DFT results

At the r2SCAN level, TiP2O7 (P2_1, no. 4) shows a unit cell volume of 262.0 Å³ and a number of formula units Z of 2.